Calculated properties

[r2SCAN] Cd1 Te4 Zn3 in P-4m2, #115: unit cell volume = 241.7 Å³, number of formula units Z = 1
[LDA] hafnium nickel tin half-Heusler: volume of the unit cell = 213.4 Å³, number of formula units Z = 4
[PET-OMat-S (machine-learned potential)] LiLaTe2 in P-3m1: unit-cell volume (Z = 1) = 127.9 Å³
[PBE] Ba2 Ru1 in P-3m1, #164: unit cell volume (3 atoms) = 124.8 Å³
[PBEsol] magnesium oxide in P6_3mc, #186: volume of the conventional unit cell (20 atoms) = 239.3 Å³
[r2SCAN] Ag1 Al2 Cr1 in P4/nmm, #129: unit cell volume (Z = 2) = 118.2 Å³, volume per atom = 14.78 Å³
[PBE] FeNiGe2O6 in R-3 (remark: not the ground state): unit cell volume (hexagonal axes) = 338.1 Å³, number of formula units Z = 3
[rev-vdW-DF2] ilmenite-type zinc metasilicate: cell volume V (hexagonal axes, Z = 6) = 275.2 Å³
[PET-MAD-S 1.6 (machine-learned potential)] Ag3 Se2 Ta1 Te2 in Cmm2, #35: volume of the unit cell (16 atoms) = 511.2 Å³
[rev-vdW-DF2] iridium diselenide in P-3m1, #164: unit cell volume (3 atoms) = 60.72 Å³
[PET-OMAD-S (machine-learned potential)] As1 B3 O6 in C2, #5: volume of the unit cell = 219.7 Å³, number of atoms in the cell = 20, volume per atom = 10.99 Å³
[r2SCAN+rVV10] As4 Fe1 Pd1 in Fdd2, #43: unit cell volume (48 atoms) = 797.8 Å³
[r2SCAN] Si1 Tc2 Ti1 in Fm-3m, #225: cell volume = 219.5 Å³, number of formula units Z = 4
[PET-OMat-S (machine-learned potential)] Al2 Fe1 Rh3 in P4/mmm, #123: volume of the unit cell (Z = 1) = 81.18 Å³
[MACE-MPA-0 (machine-learned potential)] AlGaAs2O8 in I-4m2: cell volume V (24 atoms) = 253.5 Å³, volume per atom = 10.56 Å³
[SevenNet-0 (machine-learned potential)] Ga1 N2 O1 P1 in Cm, #8: volume of the unit cell (20 atoms) = 245.6 Å³
[r2SCAN] N2 Se1 Zr2 in P6_3/mmc, #194: volume of the unit cell = 153.2 Å³, number of atoms in the cell = 10, volume per atom = 15.32 Å³
[LDA] Mg2 O6 Si1 Ti1 in R3, #146: cell volume V (hexagonal axes, 30 atoms) = 276.5 Å³
[r2SCAN+D3(BJ)] S3 Se5 W4 in P3m1, #156: conventional cell volume = 234.4 Å³, number of formula units Z = 1
[GFN1-xTB (tight binding)] platinum in Fm-3m, #225: cell volume (4 atoms) = 69.27 Å³, volume per atom = 17.32 Å³
[r2SCAN+U] Ag1 Co2 Cu1 F8 in Cmmm, #65: cell volume = 294.7 Å³, number of atoms in the cell = 24
[PBEsol] Au3Cu3Sn5Bi in P3m1: unit cell volume (12 atoms) = 250.0 Å³
[PBEsol] rutile vanadium dioxide in P4_2/mnm, #136: unit-cell volume (6 atoms) = 57.49 Å³
[HISS+SOC] Ge1 Si4 Sn3 in Amm2, #38: unit cell volume = 401.1 Å³, number of formula units Z = 2